GeMn4Te5 (R-3m, #166) was studied in DFT-PBEsol (remark: not the ground state), where its net magnetic moment equals 17.87 μB per formula unit.
Within DFT-PBE, Mg3Pd (Fm-3m, #225) is found to have a net magnetic moment of 0.00 μB per formula unit.
Within r²SCAN+rVV10, AsCd2I (Pmn21, #31) is found to have a net magnetic moment of 0.00 μB per formula unit.
Within HSEsol, CdLa2O12PdPtSm2Zn (P-1, #2) (remark: 4f moments left out) is found to have a net magnetic moment of 0.00 μB per formula unit.
VO(BO3) (P3) was studied in r²SCAN+U, where its net magnetic moment equals 0.00 μB per formula unit.
CoSnGe (P21) was studied in DFT-r2SCAN, where its net magnetic moment equals 0.07 μB per formula unit.
VCl2 (C2/m) was studied in DFT-r2SCAN, where its net magnetic moment equals 0.00 μB per formula unit.
Within HSE06+D3, thallium indium diselenide (TlInSe2) (I4/mcm, #140) is found to have a net magnetic moment of 0.00 μB per formula unit.
Within r²SCAN+rVV10, bismuth tungstate (Bi2WO6) (Aea2, #41) is found to have a net magnetic moment of 0.00 μB per formula unit.
BaPb2WO6 (R3) was studied in r²SCANh, where its net magnetic moment equals 0.00 μB per formula unit.
Within DFT-r2SCAN, CN7Sr4Ti4 (P-42m, #111) (remark: the magnetic order is undecided) is found to have a net magnetic moment of 0.00 μB per formula unit.
AgAsGaP3Si2 (P1, #1) was studied in DFT-r2SCAN, where its net magnetic moment equals 0.00 μB per formula unit.
Within DFT-r2SCAN, AcCuSi3 (I4mm) is found to have a net magnetic moment of 0.00 μB per formula unit.
Within DFT-r2SCAN, Al8Co4Y (I4/mmm, #139) is found to have a net magnetic moment of 0.00 μB per formula unit.
Within r²SCAN+rVV10, BiLiO2 (P4mm, #99) is found to have a net magnetic moment of 0.00 μB per formula unit.
Within DFT-r2SCAN, Sc2ZnSbI (R-3m) is found to have a net magnetic moment of 0.00 μB per formula unit.
Within DFT-r2SCAN, selenium dioxide (SeO2) (P212121, #19) is found to have a net magnetic moment of 0.00 μB per formula unit.
Within DFT-r2SCAN, GeIn2O2 (P21/m, #11) is found to have a net magnetic moment of 0.00 μB per formula unit.
NaSnTeI (Pmm2) was studied in r²SCAN+rVV10, where its net magnetic moment equals 0.00 μB per formula unit.
Within r²SCAN+rVV10, HfO4Sn (P2/c, #13) is found to have a net magnetic moment of 0.00 μB per formula unit.
Within DFT-PBEsol, MoTe2V (P-3m1, #164) (remark: doubtful; another spin order may be lower) is found to have a net magnetic moment of 0.98 μB per formula unit.
Within r²SCAN+U, LaO12Ti4Zn3 (Im-3, #204) is found to have a net magnetic moment of 1.0 μB per formula unit.
lithium aluminum disulfide (LiAlS2) (Pmc21, #26) was studied in r²SCANh, where its net magnetic moment equals 0.00 μB per formula unit.
Cu2MgS2 (P-3m1, #164) was studied in HSEsol, where its net magnetic moment equals 0.00 μB per formula unit.
Within DFT-PBEsol, NbCoCu (Imma) is found to have a net magnetic moment of 0.25 μB per formula unit.
Ag6RbTe2 (P4/mmm, #123) was studied in r²SCAN+rVV10, where its net magnetic moment equals 0.00 μB per formula unit.
Within DFT-PBEsol, AlCrF6 (Fm-3m, #225) (remark: other calculations of this phase find no net moment) is found to have a net magnetic moment of 3.00 μB per formula unit.
Se2Te2VZr (Pm, #6) was studied in r²SCAN+rVV10 (remark: another spin order may be lower), where its net magnetic moment equals 1.41 μB per formula unit.
CoZn (Pmma, #51) was studied in DFT-r2SCAN, where its net magnetic moment equals 0.00 μB per formula unit.
ClCsF2Hg (I4/mcm, #140) was studied in DFT-r2SCAN, where its net magnetic moment equals 0.00 μB per formula unit.
Tl4MnO4 (P-1) was studied in DFT-r2SCAN, where its net magnetic moment equals 0.00 μB per formula unit.
Within r²SCAN+rVV10, tungsten trisulfide (WS3) (P21/m, #11) is found to have a net magnetic moment of 0.00 μB per formula unit.